{"compound": "VUCsO6", "space_group": "P2_1/c", "method": "r2SCAN", "calculated spin-orbit-corrected direct band-gap energy [eV]": 2.06}
{"compound": "TlRbCO3", "space_group": "C2/m", "method": "r2SCAN", "calculated spin-orbit-corrected direct band-gap energy [eV]": 3.15}
{"compound": "MgPa2Ca3P6", "space_group": "C2/m", "method": "r2SCAN", "calculated spin-orbit-corrected direct band-gap energy [eV]": 1.25}
{"compound": "Au2O(TeO3)2", "space_group": "Pba2", "method": "r²SCAN+rVV10", "calculated spin-orbit-corrected direct band-gap energy [eV]": 1.55}
{"compound": "AuRb6I2Br3", "space_group": "C2/m", "method": "r²SCAN+rVV10", "calculated spin-orbit-corrected direct band-gap energy [eV]": 3.67}
{"compound": "C8H22I6N2Sn2", "space_group": "C2/c", "method": "r²SCAN+rVV10", "calculated spin-orbit-corrected direct band-gap energy [eV]": 2.57}